Formula	Symmetry	Functional	Result
YLu₂Cd₃	#164	DFT (r2SCAN)	cell volume (6 atoms) 149.3 Å³; volume per atom 24.89 Å³
Y5PtBi2	Pnma	r2SCAN+rVV10	cell volume V 896.6 Å³; number of atoms in the cell 32; volume per atom 28.02 Å³
Al₈As₇Sb	#25	DFT-PBEsol	cell volume 378.7 Å³; number of formula units Z 1
Fe₂Rh₅Si	#55	DFT-PBEsol	unit cell volume 207.8 Å³; number of formula units Z 2
Zr₃Rh	#63	DFT (r2SCAN)	volume of the conventional unit cell 333.8 Å³; number of atoms in the cell 16
CsSnS3	P-1	r2SCAN+rVV10	cell volume (Z = 2) 301.6 Å³; volume per atom 30.16 Å³
Ba₂MgB₂O₆	#166	MACE-MPA-0 (machine-learned potential)	volume of the unit cell (hexagonal axes, 33 atoms) 431.5 Å³; volume per atom 13.08 Å³
La₃Au₅Si₂	#156	DFT (r2SCAN)	unit cell volume 1162 Å³; number of atoms in the cell 50; volume per atom 23.24 Å³
K4ZnO3	Cc	DFT (r2SCAN)	volume of the conventional unit cell (32 atoms) 636.8 Å³
Sn₇Ge₃PbSi	#156	PET-OMat-S (machine-learned potential)	cell volume 389.6 Å³; number of formula units Z 1
alpha-cristobalite SiO₂	#92	SevenNet-0 (machine-learned potential)	unit cell volume (Z = 4) 184.3 Å³
rock salt PbTe	-	r2SCAN+rVV10	conventional cell volume (Z = 4) 273.4 Å³; volume per atom 34.18 Å³